Calculated properties

Measurements on unstrained GaP (F-43m) find a hole mass of 0.5 m_e (mean value). zincblende gallium phosphide (F-43m) (under biaxial strain of -1.2% in the (001) plane) was studied in SCAN, where its hole eff. mass (directional harmonic avg.) equals 0.221 m_e, its energy difference ΔE with respect to the unstrained lattice equals 2.606 meV/atom and its half-trace of the in-plane stress tensor (compression negative) equals -1.843 GPa. Within mBJ, T2-MgAl2C2 (P-3m1) (+2% strain along the [11-20] axis, no transverse cell relaxation) (remark: doubtful) is found to have a hole eff. mass (directional harmonic avg.) of 0.668 m_e. Within WC, scheelite strontium tungstate (under biaxial strain of -4.5% in the (001) plane) is found to have a hole eff. mass (directional harmonic avg.) of 2.165 m_e. Within r²SCAN, beta-lithium antimonide (under biaxial strain of -1.6% in the (001) plane) is found to have a hole eff. mass (directional harmonic avg.) of 0.295 m_e, an energy difference ΔE with respect to the unstrained lattice of 1.994 meV/atom and a half-trace of the in-plane stress tensor (compression negative) of -0.948 GPa. trigonal Mo4S7Se (P3m1) (pressurized to 3 GPa) was studied in PBE+D3(BJ), where its hole eff. mass (directional harmonic avg.) equals 0.777 m_e. tetragonal Mg5S3Se2 (I-4m2) was studied in r²SCAN (remark: doubtful), where its hole eff. mass (directional harmonic avg.) equals 1.195 m_e. Within PBEsol+D3(BJ), tetragonal Ga3AlP4 (I-42m) (constrained to the Ga3AlAs4 lattice) is found to have a hole eff. mass (directional harmonic avg.) of 0.202 m_e. AlPN2 (C2/m) was studied in rev-vdW-DF2, where its hole eff. mass (directional harmonic avg.) equals 0.953 m_e. cubic aluminum arsenide was studied in GGA-PBEsol, where its hole eff. mass (directional harmonic avg.) equals 0.231 m_e. LiBGeSe4 (I-4) was studied in LDA, where its hole eff. mass (directional harmonic avg.) equals 1.013 m_e. trigonal InGaAlP3 (P3m1) (+1.6% [0001] uniaxial strain) was studied in GGA-PBE, where its hole eff. mass (directional harmonic avg.) equals 0.242 m_e. Within GGA-PBEsol, monoclinic aluminum tantalate (C2/c) is found to have a hole eff. mass (directional harmonic avg.) of 0.966 m_e. Within PBE+D3(BJ), wurtzite aluminum nitride (under biaxial strain of -2% in the (0001) plane) is found to have a hole eff. mass (directional harmonic avg.) of 0.883 m_e, an energy difference ΔE with respect to the unstrained lattice of 12.72 meV/atom and a half-trace of the in-plane stress tensor (compression negative) of -9.986 GPa. Zn2SeTe (P-4m2) was studied in LDA, where its hole eff. mass (directional harmonic avg.) equals 0.189 m_e. trigonal CaAlSiH (P3m1) (constrained to the SrAlSiH lattice) was studied in rev-vdW-DF2, where its hole eff. mass (directional harmonic avg.) equals 0.442 m_e. cubic AlIn3N4 (P-43m) was studied in vdW-DF (remark: doubtful), where its hole eff. mass (directional harmonic avg.) equals 1.367 m_e. Within PW91, orthorhombic MgZnSSe (Pmm2) (under biaxial strain of +2.4% in the (010) plane) is found to have a hole eff. mass (directional harmonic avg.) of 0.398 m_e, an energy difference ΔE with respect to the unstrained lattice of 7.873 meV/atom and a half-trace of the in-plane stress tensor (compression negative) of 2.180 GPa. Within GGA-PBE, rhombohedral AlBN2 (R3m) (under biaxial strain of +2% in the (0001) plane) (remark: doubtful) is found to have a hole eff. mass (directional harmonic avg.) of 0.658 m_e. Within LDA, ScInN2 (R3m) is found to have a hole eff. mass (directional harmonic avg.) of 0.919 m_e. cubic potassium bismuthide (Fm-3m) was studied in GGA-PBEsol (remark: doubtful: the gap is so narrow that the bands may be inverted), where its hole eff. mass (directional harmonic avg.) equals 0.147 m_e. Within GGA-PBEsol, tetragonal Ca2SeS (P4/mmm) is found to have a hole eff. mass (directional harmonic avg.) of 0.414 m_e, an arithmetic mean of the Voigt and Reuss shear moduli of 37.93 GPa, a polycrystalline Young's modulus (Hill) of 92.93 GPa, a largest normal-mode wavenumber at the simulation cell's Brillouin-zone center of 224.5 1/cm, a mixing enthalpy with respect to Fm-3m CaS and Fm-3m CaSe of 16.39 meV/atom and an isotropic Poisson ratio (VRH) of 0.225. Within PBEsol+SOC, rocksalt barium selenide (Fm-3m) (-0.5% [110] uniaxial strain) is found to have a hole eff. mass (directional harmonic avg.) of 0.400 m_e. cubic elpasolite cesium sodium yttrium fluoride was studied in r²SCAN (remark: doubtful), where its hole eff. mass (directional harmonic avg.) equals 8.249 m_e. cubic Li8SeO3 (Pm-3m) was studied in GGA-PBEsol (remark: doubtful), where its hole eff. mass (directional harmonic avg.) equals 0.914 m_e.